Within rigid-ion Morse (force field), NiTiO3 (R32) (remark: not the ground state) is found to have a cell volume V (hexagonal axes, 60 atoms) of 613.4 Å³.

Within AM05, LaYHgZn (F$\bar{4}$3m) is found to have a cell volume V (Z = 4) of 394.1 Å³ and a volume per atom of 24.63 Å³.

Within r²SCAN, Cs2AgRhCl6 (P-3m1) is found to have a cell volume V of 295.4 Å³ and a number of atoms in the cell of 10.

Within HSE, TlAlPAs (Cc) is found to have a cell volume V of 396.8 Å³ and a number of formula units Z of 4.

MnVSe3F (C2/m) was studied in r2SCAN+rVV10, where its cell volume V (Z = 24) equals 2733 Å³.

arsenic (Cmce) was studied in PBE+D3(BJ), where its cell volume V equals 173.9 Å³, its number of atoms in the cell equals 8 and its volume per atom equals 21.73 Å³.

Nb2WMo (Cmm2) was studied in MACE-MPA-0 (machine-learned potential), where its cell volume V (8 atoms) equals 135.7 Å³.

PdSnSe2 (Pbcm) was studied in r²SCAN, where its cell volume V (16 atoms) equals 364.2 Å³ and its volume per atom equals 22.76 Å³.

Sc$_{23}$VO$_{32}$ (P4/mmm) was studied in r²SCAN, where its cell volume V (56 atoms) equals 639.0 Å³ and its volume per atom equals 11.41 Å³.

Within r²SCAN, Ti$_{3}$Nb$_{3}$Ge$_{4}$ (Amm2) is found to have a cell volume V (20 atoms) of 326.1 Å³.

Mg$_{3}$CdS$_{4}$ (R$\bar{3}$m) was studied in r²SCAN, where its cell volume V (hexagonal axes) equals 439.7 Å³, its number of formula units Z equals 3 and its volume per atom equals 18.32 Å³.

Cs$_{2}$Ag$_{2}$SnTe$_{4}$ (C222) was studied in r2SCAN+rVV10, where its cell volume V equals 672.5 Å³ and its number of formula units Z equals 2.